{"compound": "GeSiSe3", "space_group": "C2/m", "method": "r2SCAN+rVV10", "vibrational free energy F_vib at T = 50 K [meV per atom]": 33, "vibrational free energy F_vib at T = 100 K [meV per atom]": 28, "vibrational free energy F_vib at T = 200 K [meV per atom]": 7, "vibrational free energy F_vib at T = 298 K [meV per atom]": -25, "vibrational free energy F_vib at T = 600 K [meV per atom]": -164, "vibrational free energy F_vib at T = 1000 K [meV per atom]": -407}
{"compound": "Ba4GaNb3O12", "space_group": "Im-3m", "method": "DFT (r2SCAN)", "ε′(633 nm)": 2.8, "imaginary part of the dielectric constant at a wavelength of 633 nm": 0.16}
{"compound": "Ba3Ge4Si2", "space_group": "C2/m", "method": "DFT (r2SCAN)", "elastic modulus c11 [GPa]": 66.0, "elastic modulus c12 [GPa]": 32.3, "elastic modulus c13 [GPa]": 23.5, "elastic modulus c22 [GPa]": 107, "elastic modulus c23 [GPa]": 22.4, "elastic modulus c33 [GPa]": 73.5}
{"compound": "CuAlSeS", "space_group": "Cc", "method": "DFT (r2SCAN)", "average vibrational frequency of the copper atoms [cm^-1]": 115, "average vibrational frequency of the aluminum atoms [cm^-1]": 318, "average vibrational frequency of the selenium atoms [cm^-1]": 164, "average vibrational frequency of the sulfur atoms [cm^-1]": 279}
{"compound": "scheelite-type DyNbO4", "system": "Mg replacing Dy", "method": "DD-RSH-CAM", "remark": "4f levels left out", "(2+/+) defect level above the top of the valence band [eV]": 1.62, "(2+/+) defect level below the bottom of the conduction band [eV]": 5.00, "(+/-) defect level above the top of the valence band [eV]": 1.94, "(+/-) defect level below the bottom of the conduction band [eV]": 4.68}
{"compound": "PtAu2Bi6", "space_group": "P-31m", "method": "r2SCAN+rVV10", "electric field gradient Vzz at Bi [×10²¹ V/m²]": -11.6, "Bi quadrupolar coupling magnitude [MHz]": 118, "position of the highest-frequency peak in the bismuth NQR spectrum [MHz]": 19.7}
{"compound": "MgNi2Sn4", "space_group": "R-3m", "method": "DFT (r2SCAN)", "mean ε2 over 800–2500 nm (interband only, no Drude term)": 33}
{"compound": "Ba2Mg16Ga", "space_group": "R3m", "method": "DFT (r2SCAN)", "NN Mg–Ga separation [Å]": 2.90, "shortest Mg–Mg distance [Å]": 3.02, "NN Ba–Ga separation [Å]": 3.55, "NN Ba–Mg separation [Å]": 3.75}